Computed values

When rhombohedral AlCdAsSe in R3m ((0001) in-plane biaxial strain of -2%) is calculated with PET-OMat-S (machine-learned potential), the volume is 25.5 Å³/atom.
We ran r2SCAN+rVV10 on monoclinic InAgTlCl6 in C2 and found that its effective electron mass at 15° to the [101] direction is 9.0 m₀, its effective mass of electrons along the crystallographic b axis is 23 m₀ and its effective electron mass at 17° to the [10−1] direction is 29 m₀.
We ran r2SCAN on the V_O-Y_La associate in hexagonal lanthanum sesquioxide and found that its binding energy of the complex (energy released on pairing) for Y_La (q = 0) + V_O (q = +2) -> (Y_La–V_O) (q = +2) is 0.35 eV, its binding energy of the complex (energy released on pairing) for Y_La (q = 0) + V_O (q = +1) -> (Y_La–V_O) (q = +1) is 0.16 eV, its binding energy of the complex (energy released on pairing) for Y_La (q = 0) + V_O (q = 0) -> (Y_La–V_O) (q = 0) is 0.12 eV and its binding energy of the complex (energy released on pairing) for Y_La (q = 0) + V_O (q = -2) -> (Y_La–V_O) (q = -2) is -0.15 eV.
When a Mg_Cu center in orthorhombic copper germanium sulphide in Imm2 (growth conditions giving the lowest defect formation energy) is calculated with r2SCAN with HSE06 band edges (remark: further charges may be stable), the defect formation energy of the +1 charge state for E_F at the valence band edge is 0.39 eV.